Computed values

Within r2SCAN+U, the (130) surface of TiMnSb2O8 [Cmmm, #65] (a half layer of Sb termination above 2 O) is found to have an energy of the lowest unoccupied surface state below the CBM of 0.53 eV and a tensile surface stress τ averaged over in-plane directions of 2.4 N/m.
Within r²SCAN, AgScS2O8 [C2/m, #12] is found to have a bulk-to-shear modulus ratio of 1.84, a speed of longitudinal sound waves of 4.31 km s⁻¹, a transverse sound velocity of 2.42 km s⁻¹, an average sound speed v_avg of 2.69 km s⁻¹, a θ_D of 335 K and a κ_min of 0.89 W/m·K.
Within r2SCAN+rVV10, AcLaNa2Te4 [P2/m, #10] is found to have a m_e* (DOS) of 0.82 m_e, a CB effective density of states at 300 K of 1.9e+19 cm⁻³, an E_CB2 − E_CB1 of 0.04 eV, a m_h of 1.0 m_e, a hole density-of-states effective mass of 2.6 m_e and a valence-band effective DOS at 300 K of 1e+20 cm⁻³.
Within r²SCAN, cubic Laves phase Cr2Nb is found to have a R(589 nm) of 64.61 %, an index of refraction at 589 nm of 4.957, an index of refraction at 193 nm of 0.960 and an optical constant k at λ = 193 nm of 2.800.
Within r2SCAN+rVV10, MnCd3S4 [P-43m, #215] is found to have a principal component of the electric field gradient at the cadmium site of 1.89 ×10²¹ V/m², a η_Q(Cd) of 0.00, a principal component of the electric field gradient at the manganese site of 0.016 ×10²¹ V/m², a η_Q(Mn) of 0.00, an absolute value of the nuclear quadrupole coupling constant of manganese of 0.129 MHz and a highest Mn NQR frequency of 0.039 MHz.
RbNdP4O12 [C2/c] was studied in r²SCAN, where its average phonon frequency of the Rb atoms equals 72 cm⁻¹, its average phonon frequency of the Nd atoms equals 142 cm⁻¹, its average phonon frequency of the P atoms equals 640 cm⁻¹ and its average phonon frequency of the O atoms equals 522 cm⁻¹.
HgRbBr3 [Pm-3m, #221] was studied in optB88-vdW, where its bulk modulus B equals 31 GPa.
Within r2SCAN shifted to the HSE06 gap, TaMn2Na3Se6 [C2/m, #12] is found to have an index of refraction along a at a wavelength of 589 nm of 2.65, a refractive index for 589 nm light polarised parallel to the b-axis of 2.76 and an index of refraction at 589 nm for light polarized perpendicular to the ab-plane of 2.96.
Within r²SCAN, Zn5Rh2Sr5 [C2/m, #12] is found to have an average Bader volume per Sr atom of 21.7 Å^3, an average Bader volume per Rh atom of 29.7 Å^3 and an average Bader volume per Zn atom of 31.5 Å^3.
Within GGA-PBEsol, Pd6InBBi [F-43m, #216] is found to have a bulk modulus B of 159 GPa.
Within HSE, CrRb2Se2 [Ibam, #72] is found to have a calculated minimum direct energy gap of 2.19 eV.
Ir6Ca4O19 [I23, #197] was studied in r²SCAN, where its principal component of the electric field gradient at the calcium site equals -1.77 ×10²¹ V/m², its η_Q(Ca) equals 0.00, its absolute value of the nuclear quadrupole coupling constant of calcium equals 1.74 MHz and its highest Ca NQR frequency equals 0.374 MHz.
Within GGA-PBEsol, the (100) surface of Al2GaCu5 [I4/mmm, #139] (8.4 Å slab) is found to have a work function of 4.7 eV.
Mg3InSn [P21/m] was studied in r²SCAN, where its principal component of the electric field gradient at the indium site equals -9.77 ×10²¹ V/m², its η_Q(In) equals 0.07, its absolute value of the nuclear quadrupole coupling constant of indium equals 182 MHz, its highest In NQR frequency equals 30.4 MHz, its principal component of the electric field gradient at the tin site equals -10.8 ×10²¹ V/m² and its η_Q(Sn) equals 0.63.
Within HSE, Ca4BaTe5 [C2/m, #12] (biaxial ε_∥ = -4.5%, (001) plane) is found to have a calculated band gap of 1.7 eV.
Co3Fe [Pm-3m, #221] was studied in r2SCAN+DMFT at 600 K with a fixed double counting, paramagnetic, with an assumed rate for phonons, where its electrical resistivity at 600 K from dynamical mean-field theory equals 35 μΩ cm and its thermoelectric power calculated within DMFT at 600 K equals 9.5 uV/K.
Within r²SCAN, In8Cu4La [I4/mmm, #139] is found to have a principal component of the electric field gradient at the lanthanum site of 1.96 ×10²¹ V/m², a η_Q(La) of 0.00, an absolute value of the nuclear quadrupole coupling constant of lanthanum of 9.77 MHz, a highest La NQR frequency of 2.09 MHz, a principal component of the electric field gradient at the copper site of -1.49 ×10²¹ V/m² and a η_Q(Cu) of 0.56.
C10H6N2O4Se2 [P21/c, #14] was studied in r2SCAN+rVV10, where its electron effective mass along b equals 2.1 m_e and its effective electron mass in the c direction equals 12 m_e.
MnCoP4O12 [C2/c, #15] was studied in r2SCAN+U, where its stiffness matrix element C11 equals 78.4 GPa, its stiffness matrix element C12 equals 39.3 GPa, its stiffness matrix element C13 equals 41.3 GPa, its stiffness matrix element C22 equals 131 GPa, its stiffness matrix element C23 equals 60.8 GPa and its stiffness matrix element C33 equals 85.9 GPa.
La2Co4InGe3 [P-4m2] was studied in r²SCAN, where its principal component of the electric field gradient at the lanthanum site equals 4.65 ×10²¹ V/m², its η_Q(La) equals 0.88, its absolute value of the nuclear quadrupole coupling constant of lanthanum equals 23.2 MHz, its highest La NQR frequency equals 4.55 MHz, its principal component of the electric field gradient at the indium site equals -15.5 ×10²¹ V/m² and its η_Q(In) equals 0.01.
Within r2SCAN+U, the (110) surface of LaNiO2(O2) [P-1] (ending in O over O and LaNi) is found to have an occupied surface-state level above the bulk VBM of 0.21 eV and a tensile surface stress τ averaged over in-plane directions of 0.9 N/m.
Pb4CaSe5 [R-3m, #166] was studied in Boltzmann equation in r2SCAN+rVV10, where its coherence fraction κ_C/(κ_P + κ_C) at 300 K from r2SCAN BTE calculations equals 26.71 %, its κ_ph anisotropy ratio (max/min, 300 K, r2SCAN-BTE) equals 1.03, its lattice contribution to the thermal conductivity along the least conducting axis at 300 K, calculated by solving the BTE with the r²SCAN functional equals 1.08 W/m·K, its average relative linewidth ⟨Γ/ω⟩ at 300 K from the r2SCAN phonon Boltzmann equation equals 6.22 % and its average lattice thermal conductivity at 300 K from the Boltzmann transport equation with r2SCAN equals 1.10 W/m·K.
Re2O13S2 [Pba2, #32] was studied in r2SCAN+rVV10 shifted to the HSE06 gap, where its index of refraction along a at a wavelength of 589 nm equals 2.02, its refractive index for 589 nm light polarised parallel to the b-axis equals 2.07 and its refractive index at 589 nm for light polarized along c equals 1.93.
Within r²SCAN, cubic K2LiAlF6 [Fm-3m] is found to have a shortest Al–F distance of 1.82 Å, a shortest Li–F distance of 2.09 Å and a shortest K–F distance of 2.77 Å.